Crystal & Symmetry & Case & Method & Result \\
\hline
La5IrAu2N & Cmc21 & 193Ir Mössbauer spectrum & r2SCAN & Ir Mössbauer shift δ (w.r.t. Ir metal) 3.80 mm/s \\
Ir2AgO6 & No. 162 & 193Ir Mössbauer resonance & r2SCAN & Ir Mössbauer shift δ (w.r.t. Ir metal) 0.06 mm/s \\
IrTl3F7 & No. 8 & 193Ir Mössbauer resonance & r2SCAN+rVV10 & Ir Mössbauer shift δ (w.r.t. Ir metal) -1.73 mm/s \\
IrSrBa4 & No. 12 & 193Ir Mössbauer resonance & r2SCAN & Ir Mössbauer shift δ (w.r.t. Ir metal) 2.31 mm/s \\
IrRbTe2 & No. 166 & 193Ir Mössbauer resonance & r2SCAN+rVV10 & Ir Mössbauer shift δ (w.r.t. Ir metal) -0.86 mm/s \\
IrLaCaGe2 & No. 12 & 193Ir Mössbauer resonance & r2SCAN & Ir Mössbauer shift δ (w.r.t. Ir metal) 0.60 mm/s \\
PtIr2B2 & No. 139 & 193Ir Mössbauer resonance & r2SCAN & Ir Mössbauer shift δ (w.r.t. Ir metal) 0.07 mm/s \\
IrCuSrO5 & No. 15 & 193Ir Mössbauer resonance & r2SCAN & Ir Mössbauer shift δ (w.r.t. Ir metal) 0.63 mm/s \\
CuIrCoTa & No. 216 & 193Ir Mössbauer resonance & r2SCAN & Ir Mössbauer shift δ (w.r.t. Ir metal) 1.28 mm/s \\
IrTl2K2O6 & No. 12 & 193Ir Mössbauer resonance & r2SCAN & Ir Mössbauer shift δ (w.r.t. Ir metal) -0.25 mm/s \\
InIrMg2 & No. 123 & 193Ir Mössbauer resonance & r2SCAN & Ir Mössbauer shift δ (w.r.t. Ir metal) -0.20 mm/s \\
Ir2La3Si4 & No. 12 & 193Ir Mössbauer resonance & r2SCAN & Ir Mössbauer shift δ (w.r.t. Ir metal) 0.33 mm/s \\
Pt6Ir2Rh & No. 69 & 193Ir Mössbauer resonance & r2SCAN & Ir Mössbauer shift δ (w.r.t. Ir metal) -0.40 mm/s \\
Ir2GaAl & P4/mmm & 193Ir Mössbauer spectrum & r2SCAN & Ir Mössbauer shift δ (w.r.t. Ir metal) -0.91 mm/s \\
La4CoIr & Cmmm & 193Ir Mössbauer spectrum & r2SCAN & Ir Mössbauer shift δ (w.r.t. Ir metal) 3.76 mm/s \\
Ir2InB2 & Fddd & 193Ir Mössbauer spectrum & r2SCAN & Ir Mössbauer shift δ (w.r.t. Ir metal) 0.64 mm/s \\
IrRhRuTa & No. 47 & 193Ir Mössbauer resonance & r2SCAN & Ir Mössbauer shift δ (w.r.t. Ir metal) 1.07 mm/s \\
Al2IrCo & No. 225 & 193Ir Mössbauer resonance & r2SCAN & Ir Mössbauer shift δ (w.r.t. Ir metal) 0.50 mm/s \\
Ir3TaCa2 & No. 194 & 193Ir Mössbauer resonance & r2SCAN & Ir Mössbauer shift δ (w.r.t. Ir metal) 1.41 mm/s \\
IrRhSrP2 & No. 154 & 193Ir Mössbauer resonance & r2SCAN & Ir Mössbauer shift δ (w.r.t. Ir metal) 0.25 mm/s \\
PdIr & No. 59 & 193Ir Mössbauer resonance & r2SCAN & Ir Mössbauer shift δ (w.r.t. Ir metal) 0.20 mm/s \\
IrNi2Mn & No. 119 & 193Ir Mössbauer resonance & r2SCAN & Ir Mössbauer shift δ (w.r.t. Ir metal) 1.07 mm/s \\
Sc4NiIr2 & R-3m & 193Ir Mössbauer spectrum & r2SCAN & Ir Mössbauer shift δ (w.r.t. Ir metal) 2.61 mm/s \\
SnIrPa & No. 216 & 193Ir Mössbauer resonance & r2SCAN & Ir Mössbauer shift δ (w.r.t. Ir metal) 1.19 mm/s; Ir Mössbauer ΔEQ 0.00 mm/s \\